Computed values

Task: estimate the DFT (r2SCAN) result for gamma-CuI.
Answer: unit cell volume 218.1 Å³ and number of formula units Z 4

Q: What does DFT (r2SCAN) give for cubic Fe3Al2Si3O12 (#230)?
A: The unit-cell volume is 1528 Å³, the number of formula units Z is 8 and the volume per atom is 9.550 Å³.

Q: What does DFT (PBEsol) give for monoclinic ZrCl4 (#13)?
A: The conventional cell volume is 305.2 Å³ and the number of formula units Z is 2.

Task: estimate the r2SCAN+U result for zircon-type ScVO4 (#141).
Answer: volume of the conventional unit cell (24 atoms) 281.3 Å³

Q: What does r2SCANh give for orthorhombic SrPb7Zr4Ti4O24 (#42)?
A: The conventional cell volume is 2146 Å³ and the number of formula units Z is 4.

Q: What does r2SCAN+rVV10 give for orthorhombic Zr3Co6Al2In (#71)?
A: The volume of the conventional unit cell is 339.8 Å³ and the number of formula units Z is 2.

Task: estimate the DFT-LDA result for In3GaAs3Sb (Cm).
Answer: unit cell volume 437.7 Å³ and number of formula units Z 2

Q: What does r2SCAN+rVV10 give for NaBaAg2Te4 (P4mm)?
A: The unit cell volume is 231.9 Å³ and the number of atoms in the cell is 8.

Task: estimate the PBE+U result for rhombohedral Eu2Re15Ge2 (#166).
Answer: volume of the conventional unit cell (hexagonal axes) 982.1 Å³ and number of atoms in the cell 57

Task: estimate the DFT (PBEsol) result for In2Ga3Sb5 (Imm2).
Answer: unit cell volume 617.7 Å³, number of atoms in the cell 20 and volume per atom 30.89 Å³

Q: What does BEEF-vdW give for tetragonal CaCu2InS4 (#121)?
A: The volume of the conventional unit cell (16 atoms) is 332.0 Å³.

Task: estimate the hybrid DFT (HSE06) result for monoclinic Al7BN8 (#8).
Answer: volume of the conventional unit cell 312.3 Å³, number of atoms in the cell 32 and volume per atom 9.760 Å³

Task: estimate the r2SCAN+rVV10 result for triclinic Na7CuSi8O8N8 (#1).
Answer: unit cell volume 363.5 Å³ and number of formula units Z 1

Task: estimate the DFT (r2SCAN) result for orthorhombic IrCoZn6 (#25).
Answer: conventional cell volume (Z = 1) 104.7 Å³

Task: estimate the MACE-MPA-0 (machine-learned potential) result for monoclinic Ni2GeSi (#4).
Answer: unit cell volume 96.80 Å³ and number of atoms in the cell 8

Q: What does MACE-MPA-0 (machine-learned potential) give for tetragonal Rb2OsO4 (#121) (remark: doubtful: it relaxed to a cell whose proportions differ from the given one's by over 8%)?
A: The unit cell volume is 364.7 Å³ and the number of formula units Z is 2.

Task: estimate the SOGGA result for BaSi2 (P63mc).
Answer: unit cell volume 152.3 Å³, number of atoms in the cell 6 and volume per atom 25.38 Å³

Q: What does r2SCAN+rVV10 give for orthorhombic K2SrCdSb2 (#26)?
A: The conventional cell volume is 397.6 Å³ and the number of formula units Z is 2.

Q: What does DFT (r2SCAN) give for triclinic SnB4O7 (#2)?
A: The unit-cell volume is 317.3 Å³, the number of formula units Z is 2 and the volume per atom is 13.22 Å³.

Q: What does rMS-RPBEl give for NbTi4Mo (P3m1)?
A: The cell volume V (Z = 1) is 100.7 Å³ and the volume per atom is 16.78 Å³.

Task: estimate the DFT (r2SCAN) result for KTlCdSnS4 (I222).
Answer: unit cell volume (16 atoms) 414.4 Å³ and volume per atom 25.90 Å³

Task: estimate the GFN1-xTB (tight binding) result for zinc-blende GaP (F-43m).
Answer: cell volume V (Z = 4) 180.2 Å³

Q: What does DFT (PBEsol) give for VCr (Pm-3m)?
A: The unit cell volume is 23.82 Å³ and the number of formula units Z is 1.

Task: estimate the PET-MAD-S 1.6 (machine-learned potential) result for rhombohedral FrNS3 (#160).
Answer: volume of the unit cell (hexagonal axes, 15 atoms) 455.4 Å³